r2SCAN run on ScZr2 (Cmcm) finished: volume of the unit cell (Z = 8) = 569.5 Å³